1. CaBiRuO6 (P-31c): r2SCAN and HSE06 highest infrared-active longitudinal optical mode frequency 667 cm⁻¹
2. Al2Ca3P4 (Pnnm, No. 58): r2SCAN meta-GGA highest infrared-active longitudinal optical mode frequency 447 cm⁻¹
3. TiIn2O5 (Pnma, No. 62): r2SCAN meta-GGA highest infrared-active longitudinal optical mode frequency 846 cm⁻¹
4. PrAs2 (P21/c): r2SCAN meta-GGA highest infrared-active longitudinal optical mode frequency 231 cm⁻¹